Simulation summary

| Compound | Space group | Functional | Remark | Energy of H2O's fragments side by side by a learned potential, which relaxed the structures [eV] |
|---|---|---|---|---|
| rhombohedral C$_2$TaZr (10-14) surface | #166 | PET-MAD, on structures that it relaxed and DFT didn't | on (10−14), O next to Zr, H to C | -1.21 |